Formula & Symmetry & Theory & 600 K conductivity-to-relaxation-time ratio (undoped) [×10¹⁸ per Ω m s] & 900 K conductivity-to-relaxation-time ratio (undoped) [×10¹⁸ per Ω m s] \\
\hline
monoclinic barium bismuth phosphide (Ba6BiP3) & P21/m, #11 & HSE06 + SOC & 0.0029 & 0.061 \\